First-principles data

## Ni<sub>0.36</sub>Ir<sub>0.28</sub>Al<sub>0.2</sub>P<sub>0.16</sub> metallic glass
r2SCAN results
remark: a learned potential made the glass; this method failed its lab check
total thermal conductivity at 300 K: 4.43 W/(m K)
electronic thermal conductivity κ<sub>e</sub> at T = 300 K: 3.97 W/(m K)
lattice thermal conductivity at 300 K: 0.45 W/(m K)

## Zr<sub>0.67</sub>Ni<sub>0.26</sub>Al<sub>0.07</sub> metallic glass
r2SCAN results
remark: a learned potential made the glass; this method failed its lab check
total thermal conductivity at 300 K: 4.93 W/(m K)
electronic thermal conductivity κ<sub>e</sub> at T = 300 K: 4.35 W/(m K)
lattice thermal conductivity at 300 K: 0.58 W/(m K)

## Cr<sub>0.5</sub>Al<sub>0.25</sub>C<sub>0.25</sub> metallic glass
r2SCAN results
remark: a learned potential made the glass; this method failed its lab check
total thermal conductivity at 300 K: 4.31 W/(m K)
electronic thermal conductivity κ<sub>e</sub> at T = 300 K: 3.39 W/(m K)
lattice thermal conductivity at 300 K: 0.92 W/(m K)

## a-Zr<sub>0.5</sub>Mo<sub>0.38</sub>N<sub>0.12</sub>
r2SCAN results
remark: a learned potential made the glass; some cells are partly ordered; this method failed its lab check
total thermal conductivity at 300 K: 5.29 W/(m K)
electronic thermal conductivity κ<sub>e</sub> at T = 300 K: 4.68 W/(m K)
lattice thermal conductivity at 300 K: 0.61 W/(m K)